Simulation summary

| formula | symmetry | method | remark | result | experimental value |
|---|---|---|---|---|---|
| orthorhombic Nb2C | Pbcn | r2SCAN meta-GGA | metallic, and in good metals electrons carry most of the heat | bulk-to-shear modulus ratio 2.10; longitudinal wave speed c_L 7.22 km s⁻¹; transverse wave speed c_T 3.89 km s⁻¹; Debye velocity 4.35 km s⁻¹; θ_Debye 536 K; minimum lattice thermal conductivity κ_min 1.4 W/m·K | NbC0.5 (alloy, rhombic): Debye temperature = 662 K (calorimetric) |
| trigonal TbAl2Ge2 | P-3m1 | r2SCAN meta-GGA | - | small-sphere absorption in water over the 400–700 nm range 11 μm²/μm³; small-sphere absorption in water over the 700–1350 nm range 7.6 μm²/μm³ | - |
| tetragonal LiGaS2 | P-4m2 | DFT (PBEsol) | - | min. optical phonon freq. at Γ (imag. as negative) 115.2 cm⁻¹; mean high-frequency relative permittivity 5.071; n_avg (long-wavelength limit, mean over directions) 2.252; birefringence Δn (n_e − n_o) -0.144 | - |
| BaGa2I8 | C2/m | HSE06 hybrid DFT | - | calculated bandgap 2.91 eV | - |
| Y3Zr3NbN8 | R-3m | r2SCAN meta-GGA | - | bulk modulus K 201 GPa | - |
| Na2AcCrH8 | P-3m1 | r2SCAN meta-GGA | - | mean net atomic charge of Na from Bader analysis 0.83 e; mean net atomic charge of Ac from Bader analysis 2.10 e; mean net atomic charge of Cr from Bader analysis 1.16 e; mean net atomic charge of H from Bader analysis -0.62 e | - |
| tetragonal Co2NiPt | P4/mmm | HSE06 hybrid DFT | - | calculated bandgap 0.00 eV | - |
| monoclinic ClBr | P21/c | PET-OMAD-S+D3(BJ) (machine-learned potential) | without LO-TO splitting | highest optical phonon frequency at Γ 356 cm⁻¹ | - |